| compound | symmetry | case | method | remark | result |
|---|---|---|---|---|---|
| S1 Sc6 Te2 | C2/m, #12 | - | r2SCAN meta-GGA | - | intensity reflection coefficient at 450 nm 38 %; intensity reflection coefficient at 550 nm 46 %; intensity reflection coefficient at 633 nm 48 %; intensity reflection coefficient at 650 nm 49 % |
| lithium orthotitanate | Cmcm, #63 | - | r2SCAN+rVV10 | without LO-TO splitting | top zone-centre optical mode 769 cm-1 |
| cubic Laves phase HoPt$_2$ | - | - | r2SCAN meta-GGA | - | unscreened plasma frequency 3.93 eV; Fermi-surface rms average of v$_F$ 4.88 ×10⁵ m/s; ρ·λ 16.4 ×10⁻¹⁶ Ω m² |
| Al1 As1 Se1 Zn1 | R3m, #160 | Al on the Zn site | r2SCAN with HSE06 band edges | - | (+1/0) charge transition level above the VBM 2.40 eV; (+1/0) charge transition level below the CBM 0.02 eV |
| Cs1 F1 O3 Pb1 Si1 | P-6m2, #187 | - | LAK | doubtful: it includes the strain energy of another functional's geometry | heat of formation -2.30 eV/atom |
| S4 Sn1 Sr2 | Ama2, #40 | Sb substituting for Sn, at the allowed chemical potentials that minimize its formation energy | r2SCAN+rVV10 with HSE06 band edges | further charges may be stable | defect formation energy ΔH$_D$,q (q = +1, E$_F$ = E$_V$) -1.13 eV; defect formation energy ΔH$_D$,q (q = 0, E$_F$ = E$_V$) 1.06 eV; defect formation energy ΔH$_D$,q (q = -1, E$_F$ = E$_V$) 3.17 eV |
| Ga2 O7 Ra1 Sb2 | R32, #155 | - | r2SCAN meta-GGA | - | V$_{zz}$(Sb) -34.0 ×10²¹ V/m²; Sb-site field-gradient asymmetry parameter 0.00; Sb quadrupolar coupling magnitude 446 MHz; frequency of the uppermost Sb NQR line 134 MHz |
| Cu1 Ga2 Ir2 Zn1 Zr3 | Amm2, #38 | - | r2SCAN meta-GGA | metallic, and in good metals electrons carry most of the heat | ratio of bulk modulus to shear modulus 3.22; compressional wave velocity 4.64 km s⁻¹; shear wave velocity 2.18 km s⁻¹; average sound velocity 2.45 km s⁻¹; T$_{Debye}$ 285 K; glass limit of κ$_{lat}$ 0.76 W m⁻¹ K⁻¹ |
| Al3SbTe2 | C2/m | - | GGA-PBEsol | - | electronic density of states near the Fermi level (within about 0.4 eV) 0.288 states/eV per atom |
| Gd1 Rh1 Si1 | Pnma, #62 | - | r2SCAN meta-GGA | - | G-modulus 54.1 GPa; Young's modulus 141 GPa; Poisson's coefficient ν 0.31; mass density 8.75 g cm⁻³; bulk modulus (K) 117 GPa; Ranganathan–Ostoja-Starzewski anisotropy index 1.8 |
| CaNi2(P2O7)2 | P1 | - | r2SCAN+U | - | elastic stiffness C44 43.7 GPa; elastic stiffness C55 38.6 GPa; elastic stiffness C66 32.8 GPa; elastic stiffness C14 1.6 GPa; elastic stiffness C15 0.2 GPa; elastic stiffness C16 3.2 GPa |
| Ba1 Mg1 Na2 O8 P2 | P-3, #147 | - | r2SCAN meta-GGA | - | elastic stiffness C11 173 GPa; elastic stiffness C12 69.0 GPa; elastic stiffness C13 46.2 GPa; elastic stiffness C33 135 GPa; elastic stiffness C44 50.8 GPa; elastic stiffness C14 -3.1 GPa |